First-principles data

According to PBEsol + SOC, Bi2CuZr6 (space group P-62m, hexagonal) has a superconducting gap of 0.022 meV, a London penetration depth of 85 nm, a coherence length of 1800 nm, a Sommerfeld coefficient with phonon enhancement of 26 mJ/(K² mol of formula units), a states of both spins at Fermi level of 0.88 per eV per atom and a plasma energy of 2.7 eV. According to PBEsol + SOC, Mg4RuIrGe2 (space group P-6m2) has a superconducting gap of 0.24 meV, a gap spread of 83 %, a London penetration depth of 52 nm, a coherence length of 290 nm, a Sommerfeld coefficient with phonon enhancement of 17 mJ/(K² mol of formula units) and a states of both spins at Fermi level of 0.59 per eV per atom. At the DFT (r2SCAN) level, Nb3Ir (space group Pm-3n) shows a superconducting gap of 0.18 meV, a gap spread of 48 %, a London penetration depth of 58 nm, a coherence length of 350 nm, a Sommerfeld coefficient with phonon enhancement of 7.5 mJ/(K² mol of formula units) and a states of both spins at Fermi level of 0.54 per eV per atom. At the PBEsol + SOC level, TaW (space group P21/m, monoclinic) shows a superconducting gap of 0.025 meV, a London penetration depth of 32 nm, a coherence length of 4100 nm, a Sommerfeld coefficient with phonon enhancement of 4.9 mJ/(K² mol of formula units), a states of both spins at Fermi level of 0.76 per eV per atom and a plasma energy of 7.3 eV. According to DFT (r2SCAN), ThAu2 (space group P6/mmm) has a superconducting gap of 0.017 meV, a London penetration depth of 51 nm, a coherence length of 5400 nm, a Sommerfeld coefficient with phonon enhancement of 5.0 mJ/(K² mol of formula units), a states of both spins at Fermi level of 0.51 per eV per atom and a plasma energy of 4.6 eV. According to DFT (r2SCAN), IrSiZr (space group Pnma, orthorhombic) has a superconducting gap of 0.71 meV, a gap spread of 28 %, a London penetration depth of 88 nm, a coherence length of 53 nm, a Sommerfeld coefficient with phonon enhancement of 6.7 mJ/(K² mol of formula units) and a states of both spins at Fermi level of 0.56 per eV per atom. At the PBEsol + SOC level, HfRuSb (space group F-43m) shows a superconducting gap of 0.39 meV, a gap spread of 19 %, a London penetration depth of 62 nm, a coherence length of 110 nm, a Sommerfeld coefficient with phonon enhancement of 13 mJ/(K² mol of formula units) and a states of both spins at Fermi level of 1.13 per eV per atom.